Simulation summary

## Al2InPd5 (space group Cmmm)
r²SCAN, harmonic results
ratio of the lowest phonon gap's upper edge to its lower (1 if there is no gap) by r2SCAN: 1
zero-point energy by r2SCAN: 28.8 meV per atom
vibrational entropy at 298 K by r2SCAN: 284.0 J/(mol K)

## anti-post-perovskite V3PN, element: V
r²SCAN, harmonic results
ratio of the lowest phonon gap's upper edge to its lower (1 if there is no gap) by r2SCAN: 1.07
zero-point energy by r2SCAN: 59.8 meV per atom
vibrational entropy at 298 K by r2SCAN: 99.0 J/(mol K)
mean frequency of V's vibrations by r2SCAN: 238 cm⁻¹
mean force constant of V by r2SCAN: 198 N/m
root-mean-square displacement of V along one axis at 0 K by r2SCAN: 0.0403 Å

## Ti2Ge (space group P-62m)
r²SCAN+rVV10, harmonic results
ratio of the lowest phonon gap's upper edge to its lower (1 if there is no gap) by r2SCAN: 1.05
zero-point energy by r2SCAN: 41.4 meV per atom
vibrational entropy at 298 K by r2SCAN: 77.7 J/(mol K)

## PtGe3O8 (space group P-421m)
r²SCAN, harmonic results
ratio of the lowest phonon gap's upper edge to its lower (1 if there is no gap) by r2SCAN: 1.14
zero-point energy by r2SCAN: 82.7 meV per atom
vibrational entropy at 298 K by r2SCAN: 173 J/(mol K)

## Al2Cu15La2 (space group R-3m)
r²SCAN, harmonic results
ratio of the lowest phonon gap's upper edge to its lower (1 if there is no gap) by r2SCAN: 1.28
zero-point energy by r2SCAN: 28.8 meV per atom
vibrational entropy at 298 K by r2SCAN: 667 J/(mol K)

## Ti2ReIr (space group Fm-3m)
r²SCAN, harmonic results
ratio of the lowest phonon gap's upper edge to its lower (1 if there is no gap) by r2SCAN: 1.06
zero-point energy by r2SCAN: 38.8 meV per atom
vibrational entropy at 298 K by r2SCAN: 111.2 J/(mol K)

## Pd3Te2 (space group R32)
r²SCAN, harmonic results
ratio of the lowest phonon gap's upper edge to its lower (1 if there is no gap) by r2SCAN: 1
zero-point energy by r2SCAN: 23.8 meV per atom
vibrational entropy at 298 K by r2SCAN: 197.0 J/(mol K)

## Ta2Se (space group P4/nmm)
r²SCAN+rVV10, harmonic results
ratio of the lowest phonon gap's upper edge to its lower (1 if there is no gap) by r2SCAN: 1
zero-point energy by r2SCAN: 27.0 meV per atom
vibrational entropy at 298 K by r2SCAN: 107.4 J/(mol K)

## HgBa2Te2 (space group P4/nmm)
r²SCAN+rVV10, harmonic results
ratio of the lowest phonon gap's upper edge to its lower (1 if there is no gap) by r2SCAN: 1
zero-point energy by r2SCAN: 13.2 meV per atom
vibrational entropy at 298 K by r2SCAN: 273.0 J/(mol K)

## V3Ta2Si (space group P63/mmc)
r²SCAN, harmonic results
ratio of the lowest phonon gap's upper edge to its lower (1 if there is no gap) by r2SCAN: 1.1
zero-point energy by r2SCAN: 38.7 meV per atom
vibrational entropy at 298 K by r2SCAN: 172.8 J/(mol K)

## rock-salt ThN (space group Fm-3m)
r²SCAN, harmonic results
ratio of the lowest phonon gap's upper edge to its lower (1 if there is no gap) by r2SCAN: 1.87
zero-point energy by r2SCAN: 40.1 meV per atom
vibrational entropy at 298 K by r2SCAN: 59.0 J/(mol K)
expt.: standard entropy = 56.1 J/(mol K) (298.15 K)

## Cd2Ti3O8 (space group C2/m)
r²SCAN, harmonic results
ratio of the lowest phonon gap's upper edge to its lower (1 if there is no gap) by r2SCAN: 1
zero-point energy by r2SCAN: 65.3 meV per atom
vibrational entropy at 298 K by r2SCAN: 263 J/(mol K)

## HfLaSi4C2N5 (space group Cmc21)
r²SCAN, harmonic results
ratio of the lowest phonon gap's upper edge to its lower (1 if there is no gap) by r2SCAN: 1
zero-point energy by r2SCAN: 94.5 meV per atom
vibrational entropy at 298 K by r2SCAN: 192 J/(mol K)

## TlMoTi2 (space group P4/mmm)
r²SCAN, harmonic results
ratio of the lowest phonon gap's upper edge to its lower (1 if there is no gap) by r2SCAN: 1
zero-point energy by r2SCAN: 32.1 meV per atom
vibrational entropy at 298 K by r2SCAN: 131.2 J/(mol K)

## KBiF4 (space group Pnma), element: F
r²SCAN, harmonic results
ratio of the lowest phonon gap's upper edge to its lower (1 if there is no gap) by r2SCAN: 1
zero-point energy by r2SCAN: 37.2 meV per atom
vibrational entropy at 298 K by r2SCAN: 184.2 J/(mol K)
mean frequency of F's phonons by r2SCAN: 239 cm⁻¹
mean force constant of F by r2SCAN: 72 N/m

## CdMgTe2 (space group P-4m2)
r²SCAN+rVV10, harmonic results
ratio of the lowest phonon gap's upper edge to its lower (1 if there is no gap) by r2SCAN: 1.46
zero-point energy by r2SCAN: 24.3 meV per atom
vibrational entropy at 298 K by r2SCAN: 170.8 J/(mol K)

## MoTi4N2 (space group I4/mmm)
r²SCAN, harmonic results
ratio of the lowest phonon gap's upper edge to its lower (1 if there is no gap) by r2SCAN: 1.34
zero-point energy by r2SCAN: 58.3 meV per atom
vibrational entropy at 298 K by r2SCAN: 141.4 J/(mol K)

## SnCuLiO4 (space group C2/m)
harmonic phonons (r²SCAN, with PBEsol+U's Born charges) results
ratio of the lowest phonon gap's upper edge to its lower (1 if there is no gap) by r2SCAN: 1.03
zero-point energy by r2SCAN: 69.6 meV per atom
vibrational entropy at 298 K by r2SCAN: 120.4 J/(mol K)
harmonic heat capacity at 298 K by r2SCAN: 130.9 J/(mol K)

## Ag2Li3F4 (space group R-3m)
r²SCAN, harmonic results
ratio of the lowest phonon gap's upper edge to its lower (1 if there is no gap) by r2SCAN: 1
zero-point energy by r2SCAN: 48.0 meV per atom
vibrational entropy at 298 K by r2SCAN: 222.3 J/(mol K)

## germanium disulfide (GeS2) (space group I-42d)
r²SCAN, harmonic results
ratio of the lowest phonon gap's upper edge to its lower (1 if there is no gap) by r2SCAN: 1.49
zero-point energy by r2SCAN: 43.8 meV per atom
vibrational entropy at 298 K by r2SCAN: 85.8 J/(mol K)
expt.: GeS2 (phase not stated): standard entropy = 87 J/(mol K) (298 K)

## GeBrF (space group Pna21)
r²SCAN+rVV10, harmonic results
ratio of the lowest phonon gap's upper edge to its lower (1 if there is no gap) by r2SCAN: 1.27
zero-point energy by r2SCAN: 29.8 meV per atom
vibrational entropy at 298 K by r2SCAN: 119.7 J/(mol K)

## AcAu5 (space group P6/mmm)
r²SCAN, harmonic results
ratio of the lowest phonon gap's upper edge to its lower (1 if there is no gap) by r2SCAN: 1
zero-point energy by r2SCAN: 14.0 meV per atom
vibrational entropy at 298 K by r2SCAN: 325.8 J/(mol K)

## Ga3Mn (space group P42/mnm)
r²SCAN, harmonic results
ratio of the lowest phonon gap's upper edge to its lower (1 if there is no gap) by r2SCAN: 1
zero-point energy by r2SCAN: 30.7 meV per atom
vibrational entropy at 298 K by r2SCAN: 138.8 J/(mol K)

## CuBiTe2 (space group P3m1)
r²SCAN+rVV10, harmonic results
ratio of the lowest phonon gap's upper edge to its lower (1 if there is no gap) by r2SCAN: 1
zero-point energy by r2SCAN: 17.8 meV per atom
vibrational entropy at 298 K by r2SCAN: 190.0 J/(mol K)
expt.: CuBiTe2 (phase not stated): standard entropy = 200 J/(mol K) (298 K, EMF)

## Zr3AgN (space group Cmcm)
r²SCAN, harmonic results
ratio of the lowest phonon gap's upper edge to its lower (1 if there is no gap) by r2SCAN: 1.77
zero-point energy by r2SCAN: 40.5 meV per atom
vibrational entropy at 298 K by r2SCAN: 147.5 J/(mol K)

## Ti2HfB6 (space group R-3m), element: Hf
r²SCAN+rVV10, harmonic results
ratio of the lowest phonon gap's upper edge to its lower (1 if there is no gap) by r2SCAN: 1.19
zero-point energy by r2SCAN: 98.3 meV per atom
vibrational entropy at 298 K by r2SCAN: 98.1 J/(mol K)
mean frequency of Hf's vibrations by r2SCAN: 184 cm⁻¹
mean force constant of Hf by r2SCAN: 404 N/m
root-mean-square displacement of Hf along one axis at 0 K by r2SCAN: 0.0236 Å

## Ta3Ru8Al5 (space group Pm-3m)
r²SCAN, harmonic results
ratio of the lowest phonon gap's upper edge to its lower (1 if there is no gap) by r2SCAN: 1.14
zero-point energy by r2SCAN: 41.2 meV per atom
vibrational entropy at 298 K by r2SCAN: 419 J/(mol K)

## Ti3GaN2 (space group P63/mmc)
r²SCAN, harmonic results
ratio of the lowest phonon gap's upper edge to its lower (1 if there is no gap) by r2SCAN: 1.36
zero-point energy by r2SCAN: 63.0 meV per atom
vibrational entropy at 298 K by r2SCAN: 114.6 J/(mol K)

## Sr3Ge2O7 (space group P21/c)
r²SCAN+rVV10, harmonic results
ratio of the lowest phonon gap's upper edge to its lower (1 if there is no gap) by r2SCAN: 1.03
zero-point energy by r2SCAN: 61.9 meV per atom
vibrational entropy at 298 K by r2SCAN: 277 J/(mol K)

## Ti4Ge3Si (space group P21/m)
r²SCAN, harmonic results
ratio of the lowest phonon gap's upper edge to its lower (1 if there is no gap) by r2SCAN: 1.13
zero-point energy by r2SCAN: 43.0 meV per atom
vibrational entropy at 298 K by r2SCAN: 203.2 J/(mol K)

## GaHgSbTe (space group R3m)
r²SCAN+rVV10, harmonic results
ratio of the lowest phonon gap's upper edge to its lower (1 if there is no gap) by r2SCAN: 1.04
zero-point energy by r2SCAN: 21.2 meV per atom
vibrational entropy at 298 K by r2SCAN: 185.2 J/(mol K)

## AuSb3 (space group R-3m)
r²SCAN+rVV10, harmonic results
ratio of the lowest phonon gap's upper edge to its lower (1 if there is no gap) by r2SCAN: 1
zero-point energy by r2SCAN: 17.0 meV per atom
vibrational entropy at 298 K by r2SCAN: 187.6 J/(mol K)